First-principles data

## La6Sn2BiSe3 (space group C2/m)
r2SCAN+rVV10 results
computed Eg (with SOC): 0.00 eV

## ordered YPt2Ga1.5Al0.5 (space group P-4m2)
r2SCAN meta-GGA results
avg. Bader charge (Y): 1.85 e
avg. Bader charge (Pt): -1.68 e
avg. Bader charge (Ga): 0.39 e
avg. Bader charge (Al): 1.89 e